DFT results

formula; functional; lowest zone-center optical phonon frequency (negative if imaginary) [cm-1]; linear CTE α_avg (300 K) [ppm/K]; Grüneisen constant γ at 300 K; heat capacity C_p at 300 K [J/(mol K)]; entropy (298.15 K) [J/(mol K)]
antiperovskite Sc3BPb; PET-OMAD-S (machine-learned potential); 107.4; 10.18; 1.327; 111.10; 149.65